Calculations on La on Hg's site in MgHgSe2 (P-4m2) (in the growth that favours it most) with r²SCAN+rVV10 with HSE06 band edges yield a defect formation energy with E_F halfway between the VBM and CBM of 1.02 eV. Calculations on V2CrFrO7 (#13) with HSE06 yield a theoretical smallest direct gap of 3.29 eV and a bandgap calculated with spin–orbit coupling (SOC) of 3.13 eV. Calculations on mobile holes (h⁺) in kieserite (MgSO4·H2O) with HSE06 with spin–orbit coupling (remark: The holes are so heavy that they may hop rather than move in bands, which the calculation assumes) yield a max. power factor/τ (T = 300 K) of 8.6 ×10¹⁰ W/(m K² s), a max. power factor/τ (T = 600 K) of 14 ×10¹⁰ W/(m K² s) and a max. power factor/τ (T = 900 K) of 17 ×10¹⁰ W/(m K² s). With r²SCAN, we obtain for PtNiY2 (#31) an interband contribution to ε_2 at 0.5 eV of 35, an interband contribution to ε_2 at 0.75 eV of 47, an interband contribution to ε_2 at 1 eV of 36, an interband contribution to ε_2 at 1.25 eV of 29, an interband contribution to ε_2 at 1.5 eV of 26 and an interband contribution to ε_2 at 2 eV of 20. Calculations on amorphous Al–Ti–O (34.4 at.% Al, 4.7 at.% Ti and 60.9 at.% O) with r²SCAN+rVV10 (remark: a learned potential made the glass) yield a ρ of 3.30 g/cc. Calculations on ZnNiTi (#189) with r²SCAN yield a NN Ni–Zn separation of 2.43 Å and a NN Ti–Ni separation of 2.59 Å. With optPBE-vdW, we obtain for Ni2BaP2 (#139) (at 1.5 GPa) a lowest zone-center optical phonon frequency (negative if imaginary) of 97.70 cm^-1. Calculations on PdAgCs2Br5 (#123) with r²SCAN yield a r2SCAN gap without SOC of 0.39 eV.